Simulation summary

At the r2SCAN level, Nb2Be3Si (R-3m) shows a cell volume (hexagonal axes, Z = 3) of 216.7 Å³.

At the LDA level, PbSn2SiGe4 (No. 6) shows a cell volume (8 atoms) of 207.3 Å³.

According to PET-OMat-S (machine-learned potential), Cu3Ta2 (No. 129) has a cell volume of 144.5 Å³, a number of atoms in the cell of 10 and a volume per atom of 14.45 Å³.

At the r2SCAN level, PbCaRb2F6 (No. 225) shows a cell volume (40 atoms) of 790.0 Å³.

According to PET-OMat-S+D3(BJ) (machine-learned potential), TaAg2LiSe4 (No. 82) has a cell volume (16 atoms) of 403.6 Å³.

According to r2SCAN, Bi2CoScZr2Hf3 (No. 40) has a cell volume (36 atoms) of 778.2 Å³.

At the PBEsol level, CoRu (No. 166) (remark: not the ground state) shows a cell volume (hexagonal axes, 6 atoms) of 71.09 Å³.

At the r2SCAN+U+rVV10 level, Ni(NO3)2·2H2O (No. 14) shows a cell volume (Z = 2) of 271.5 Å³.